SG4 gives cubic LiLuNiSn [F-43m, No. 216] a cell volume (16 atoms) of 260.8 Å³ and a volume per atom of 16.30 Å³.
r2SCAN+D3(BJ)-ATM gives monoclinic ZnCd<sub>2</sub>C<sub>3</sub>N<sub>6</sub> [C2/m, No. 12] a unit cell volume of 292.3 Å³ and a number of atoms in the cell of 24.
r2SCAN+rVV10 predicts that Pt3Sn4Se4 [P1] has a conventional cell volume (44 atoms) of 983.4 Å³.
r2SCAN meta-GGA predicts that rhombohedral RbTlI<sub>2</sub> [R-3m, No. 166] has a unit cell volume (hexagonal axes) of 567.5 Å³, a number of atoms in the cell of 12 and a volume per atom of 47.29 Å³.